Q: What does DFT-r2SCAN give for orthorhombic IrLaSi2 in Cmcm?
A: The absorption cross section per unit volume of a small sphere in water from 400 to 700 nm is 19 μm²/μm³ and the absorption cross section per unit volume of a small sphere in water from 700 to 1350 nm is 7.6 μm²/μm³.

Q: What does r2SCAN+U give for monoclinic Ca2HfMoO6 in P21/c?
A: The B/G ratio is 1.91, the longitudinal sound velocity is 6.98 km s⁻¹, the transverse wave speed cT is 3.88 km s⁻¹, the average sound velocity is 4.32 km s⁻¹, the characteristic Debye temperature Θ is 556 K and the κ_min is 1.5 W m⁻¹ K⁻¹.

Q: What does DFT-r2SCAN give for the S 2p core level of Hg3CdS4 in I-42m (reference: 2H-TaS2, in space group 194)?
A: The BE relative to the VBM is 160.85 eV, the core-level shift is 0.04 eV, the initial-state core-level shift is -0.04 eV and the screening contribution to ΔEB is 0.08 eV.

Task: estimate the r2SCAN+U result for MgNi2O4 in P-1.
Answer: energy offset ΔE to the next same-spin valence band 0.06 eV

Task: estimate the r2SCAN+D3(BJ) result for trigonal Mo2NbSe4Te2 in P3m1 (remark: doubtful: it includes the strain energy of another functional's geometry).
Answer: formation energy per atom -0.6 eV per atom

Q: What does DFT-HSE06 give for monoclinic BiCa2CrO6 in P21/m?
A: The calculated direct gap Eg^dir is 1.90 eV and the calculated SOC-corrected band gap is 1.90 eV.

Q: What does DFT-r2SCAN give for hexagonal Lu5Sn3 in P63/mcm?
A: The Re(ε) at 633 nm is 7.5 and the imaginary permittivity ε″ at 633 nm is 23.

Q: What does DFT-r2SCAN give for GdCmZr2O7 in Imma?
A: The magnitude of the Gd spin magnetic moment with spin-orbit coupling is 6.82 Bohr magnetons and the absolute local spin moment on curium including SOC is 6.21 Bohr magnetons.

Task: estimate the DFT-r2SCAN result for HfNi4Pt in F-43m.
Answer: nearest-neighbour Ni–Ni distance 2.35 Å, minimum Hf–Ni interatomic distance 2.78 Å and minimum Ni–Pt interatomic distance 2.78 Å

Q: What does DFT-r2SCAN give for GaIrSe3 in Pnma?
A: The gallium electric field gradient (Vzz) is 1.84 ×10²¹ V/m², the ηQ(Ga) is 0.72, the Ga NQCC (absolute value) is 7.59 MHz and the maximum gallium nuclear quadrupole resonance (NQR) frequency is 4.11 MHz.

Task: estimate the r2SCAN+U result for triclinic LuO6V2 in P-1 (calculated at 600 K).
Answer: median heat-carrier MFP 15 nm, median phonon group velocity (heat-carrying modes) 2.8 km s⁻¹ and median lifetime of the phonons responsible for heat conduction 5.1 ps

Task: estimate the DFT-r2SCAN result for cubic Ru2SiTi in Fm-3m.
Answer: stiffness coefficient c11 499 GPa, stiffness coefficient c12 150 GPa and stiffness coefficient c44 134 GPa

Q: What does DFT-r2SCAN give for trigonal C2Ge3Sn in P3m1 (5 GPa) (remark: without LO-TO splitting)?
A: The highest phonon wavenumber at q = 0 (without LO–TO splitting) is 684 cm-1.

Task: estimate the r2SCAN+rVV10 result for monoclinic Ba2Cd2Sb3 in C2/m (remark: may be too low, without LO-TO splitting).
Answer: maximum phonon frequency 177 cm-1

Q: What does r2SCAN+rVV10 give for orthorhombic Fr2H3Li in Cmcm?
A: The calculated band gap Eg is 3.1 eV.

Task: estimate the r2SCAN+rVV10 result for trigonal Pt2Se3Te in P3m1.
Answer: formation energy per atom -0.4 eV per atom

Task: estimate the MACE-MPA-0 (machine-learned potential) result for a neutral O interstitial in Ir8Pt in I4/mmm (27-atom cell, Ir-rich).
Answer: formation energy E_f 2.8 eV

Q: What does r2SCAN+U give for orthorhombic FeLa3O6 in Cmc21?
A: The average second-order on-site IFC of La atoms is 195 N/m, the average second-order on-site IFC of Fe atoms is 327 N/m and the average second-order on-site IFC of O atoms is 142 N/m.

Q: What does DFT-HSE06 give for RaMg(CO3)2 in R-3m?
A: The calculated direct gap Eg^dir is 6.23 eV, the calculated SOC-corrected band gap is 6.14 eV and the calculated lowest direct energy gap with spin–orbit effects is 6.23 eV.

Q: What does DFT-HSE06 give for an Ag_i center in monoclinic Ag2O9Ti4 in C2/m?
A: The E(+/0) - E_VBM is 3.01 eV and the E_CBM - E(+/0) is 0.16 eV.

Q: What does vdW-DF-cx give for hexagonal Al6AuCuLa6Si4 in P-62m (biaxial ε∥ = +4.5%, (0001) plane)?
A: The N(E) within ~0.4 eV of EF is 0.502 states/eV per atom.

Task: estimate the DFT-r2SCAN result for Tl3ThF7 in Cmcm.
Answer: frequency ω of the strongest infrared-active mode 309 cm-1, integrated intensity of the strongest infrared absorption band 612 km/mol, infrared intensity sum 3542 km/mol and highest polar longitudinal optical phonon frequency 473 cm-1

Q: What does r2SCAN+rVV10 give for tetragonal AlLiS4Si in I-4?
A: The shear modulus G is 20 GPa and the E-modulus is 51 GPa.

Q: What does DFT-r2SCAN give for Ta2CrMn8Al in Cm?
A: The stiffness coefficient c46 is 0.6 GPa.